Computed values

| formula | symmetry | system | functional | result |
|---|---|---|---|---|
| B2 La3 N3 Ni2 | I4/mmm, #139 | - | r²SCAN | L* value 64; a* -6; b* -2; C*ab 6 |
| Ca1 Cu1 Sn1 | P-6m2, #187 | tin-119 Mössbauer spectra | r²SCAN | Sn Mössbauer isomer shift with respect to CaSnO3 or SnO2 1.88 mm/s; Sn Mössbauer ΔEQ -1.85 mm/s; tin electric field gradient (Vzz) 22.3 ×10²¹ V/m²; EFG asymmetry (Sn) 0.00 |
| WSi2 | C2/m | (041) surface | r²SCAN | E_surf 2.12 J m⁻² |
| Sb8 Te3 | R-3m, #166 | - | rev-vdW-DF2 | crystal density 6.42 g/cc; electronic density of states at the Fermi level N(EF) 0.07 per eV per atom |
| Mg2 Se3 Sn2 Te1 | Cm, #8 | -3% biaxial strain in the (100) plane | HSE | computed smallest direct gap 1.089 eV |
| C6H5O4N3 | P-1, #2 | - | DD-RSH-CAM | computed band-gap energy 4.75 eV |
| Cu2 Ga4 Mg3 | C2/m, #12 | - | r²SCAN | E_form -0.15 eV per atom |
| Al2 Ga8 Mg3 P16 Sn3 | P-42c, #112 | - | r²SCAN | modulus of elasticity in shear 43 GPa; Young's modulus E 110 GPa |